formula & space group & functional & effective valence band density of states (300 K) [cm^-3] & spacing between the uppermost valence band and the next one of like spin [eV] & energy separation between the spin-up and spin-down valence-band maxima [eV] \\
\hline
CuC6H8O4·2H2O & P-1, triclinic & r²SCAN+rVV10 & 9.6e+19 & 0.80 & 0.37 \\